DFT results

Compound, Symmetry, Method, Result
orthorhombic ordered Rb₀.₂₅K₀.₇₅I, Cmmm, WC, cell volume (16 atoms) 716.7 Å³; volume per atom 44.79 Å³
tetragonal CaS₃Sn₂, I4/mmm, DFT (r2SCAN), volume of the conventional unit cell (12 atoms) 291.0 Å³